DFT results

Within PBEsol, Ni4InBi in F-43m is found to have a net moment per formula unit of 0.09 μB.
FeCoNi3 in Cmcm was studied in r2SCAN, where its total moment μ_tot equals 6.91 μB per formula unit.
Within LDA, V5Ge in Cmmm is found to have a magnetic moment of 0.00 μB/formula unit.
Within HSE06, chalcopyrite copper gallium ditelluride is found to have a magnetic moment of 0.00 μB/formula unit.
PbHfF6 in Cmme was studied in r2SCAN, where its net magnetic moment equals 0.00 μB per formula unit.
InSe in R3m was studied in HSE06+D3, where its total moment μ_tot equals 0.00 μB per formula unit.
Ni2Pt3Fe5 in P2/m was studied in PBE (remark: another spin order may be lower), where its net magnetic moment equals 15.97 μB per formula unit.
Within r2SCAN, FeMgY4 in C2/m is found to have a total spin moment of 0.00 μB/formula unit.
SnPt2Zr2 in P4_2/mnm was studied in r2SCAN, where its net moment equals 0.00 μB/formula unit.
Bi4I in C2/m was studied in r²SCAN+D4, where its net moment equals 0.00 μB/formula unit.
Within r2SCAN, Mg2Sc in C2/m is found to have a net magnetic moment of 0.00 μB/formula unit.
Within HSE06, NiMgO2 in P4/mmm (remark: other calculations of this phase find no net moment) is found to have a magnetic moment of 2.0 μB per formula unit.